With r2SCAN, we obtain for Y15HfO24 [C2] a net moment per formula unit of 1.00 μB.
With HSE06+D3, we obtain for CsTlO2 [P6_3/mmc, no. 194] a total magnetic moment of 0.00 μB/formula unit.
With PBEsol, we obtain for Ta2WS6 [P6_3/mcm, no. 193] a total magnetic moment of 0.00 μB/formula unit.
Calculations on LiBrF6 [Fm-3m, no. 225] with r2SCAN yield a total magnetic moment of 0.00 μB/formula unit.